Q: What does PBE+U give for Li<sub>2</sub>CdCrF<sub>7</sub> (Ima2) (remark: another spin order may be lower)?
A: The magnetic moment is 3.00 μB/formula unit.

Task: estimate the r2SCAN meta-GGA result for κ-Hf<sub>9</sub>W<sub>4</sub>Fe.
Answer: magnetic moment 0.00 μB/formula unit

Q: What does HSE06+D3 give for Sc<sub>2</sub>SeS<sub>2</sub> (R-3m)?
A: The magnetic moment is 0.00 μB/formula unit.

Q: What does r²SCAN+U give for Sr<sub>3</sub>WO<sub>6</sub> (tristrontium tungstate) (P1)?
A: The magnetic moment is 0.00 μB/formula unit.

Q: What does r²SCAN+rVV10 give for Li<sub>11</sub>Sb<sub>2</sub>N<sub>7</sub> (P1)?
A: The magnetic moment is 0.00 μB/formula unit.

Q: What does DFT-LDA give for CrMoSi<sub>3</sub>C<sub>5</sub> (R3m) (remark: another spin order may be lower)?
A: The magnetic moment is 1.98 μB/formula unit.

Task: estimate the HSE06 hybrid DFT result for n = 3 Ruddlesden-Popper Ca<sub>4</sub>Ti<sub>3</sub>O<sub>10</sub>.
Answer: magnetic moment 0.00 μB/formula unit

Task: estimate the r2SCAN meta-GGA result for Cu<sub>14</sub>ZnSi<sub>4</sub> (I-42d).
Answer: magnetic moment 0.00 μB/formula unit

Q: What does DFT (PBEsol) give for PtGaGe (F-43m)?
A: The magnetic moment is 0.00 μB/formula unit.

Q: What does PBEsol+SOC give for PdCrSe<sub>4</sub> (P2/m) (remark: another spin order may be lower)?
A: The magnetic moment is 2.51 μB/formula unit.

Task: estimate the PBEsol+SOC result for MnO (manganese(II) oxide) (Cmc2<sub>1</sub>).
Answer: magnetic moment 0.00 μB/formula unit

Task: estimate the r2SCAN meta-GGA result for Ag<sub>2</sub>CdFeF<sub>7</sub> (Imma).
Answer: magnetic moment 0.00 μB/formula unit

Task: estimate the r2SCAN meta-GGA result for FeBeAl (C2).
Answer: magnetic moment 0.00 μB/formula unit

Q: What does DFT (PBE) give for TmPtSn (P-62m) (remark: 4f moments left out)?
A: The magnetic moment is 0.00 μB/formula unit.

Q: What does r2SCAN meta-GGA give for KSrVO4 (P212121)?
A: The magnetic moment is 0.00 μB/formula unit.

Task: estimate the r2SCAN meta-GGA result for GdScCu<sub>4</sub> (Pmma) (remark: other calculations of this phase find no net moment).
Answer: magnetic moment 7.39 μB/formula unit

Q: What does DFT (PBE) give for BaBeNH (Pmc2<sub>1</sub>)?
A: The magnetic moment is 0.00 μB/formula unit.

Task: estimate the r2SCAN meta-GGA result for SrFeSbO<sub>5</sub> (C2/c).
Answer: magnetic moment 0.00 μB/formula unit

Q: What does r2SCAN meta-GGA give for LaH<sub>3</sub> (lanthanum trihydride) (P6<sub>3</sub>cm)?
A: The magnetic moment is 0.00 μB/formula unit.

Q: What does r2SCAN meta-GGA give for HfO2 (P-3m1)?
A: The magnetic moment is 0.00 μB/formula unit.

Q: What does r2SCAN meta-GGA give for Ba<sub>2</sub>Cu<sub>2</sub>F<sub>7</sub> (P-1)?
A: The magnetic moment is 1.00 μB/formula unit.

Task: estimate the r2SCAN meta-GGA result for LaTh<sub>2</sub>Se<sub>4</sub> (Cmmm).
Answer: magnetic moment 0.00 μB/formula unit

Task: estimate the r2SCAN meta-GGA result for BaOs2B2 (I4/mmm).
Answer: magnetic moment 0.00 μB/formula unit

Task: estimate the HSE06 hybrid DFT result for Mg<sub>2</sub>GeSiN<sub>4</sub> (Pmn2<sub>1</sub>).
Answer: magnetic moment 0.00 μB/formula unit

Q: What does r2SCAN meta-GGA give for Fe<sub>2</sub>IrZn (P4/mmm)?
A: The magnetic moment is 0.00 μB/formula unit.

Task: estimate the HSE06 hybrid DFT result for AcCu8In7O16 (C2/m).
Answer: magnetic moment 0.00 μB/formula unit

Task: estimate the r²SCAN+rVV10 result for Cs<sub>3</sub>RbPb<sub>2</sub>Ge<sub>2</sub> (C2).
Answer: magnetic moment 0.00 μB/formula unit

Task: estimate the LDA (VWN) result for L12-ordered Fe<sub>3</sub>Pt.
Answer: magnetic moment 8.27 μB/formula unit

Task: estimate the r²SCAN+rVV10 result for AsKSb$_{2}$Zn$_{3}$ (P4/nmm).
Answer: magnetic moment 0.00 μB/formula unit

Q: What does r²SCAN+rVV10 give for Cs<sub>2</sub>LiRuBr<sub>6</sub> (P-3m1)?
A: The magnetic moment is 0.00 μB/formula unit.

Task: estimate the r²SCAN+rVV10 result for Na<sub>2</sub>Mn<sub>3</sub>S<sub>4</sub> (Ibam).
Answer: magnetic moment 0.00 μB/formula unit

Task: estimate the r²SCAN+rVV10 result for CdSb<sub>2</sub> (P-3m1).
Answer: magnetic moment 0.00 μB/formula unit